Computed values

RuRh2Ag in P4/mmm by mBEEF → conventional cell volume 57.26 Å³, number of formula units Z 1